Simulation summary

compound; space group; method; result
GdAu4Ge2; P42/mmc, no. 131; PBE+U; unit cell volume (28 atoms) 558.0 Å³
Co3Fe; R-3m, no. 166; DFT-PBEsol; unit-cell volume (hexagonal axes, 12 atoms) 127.0 Å³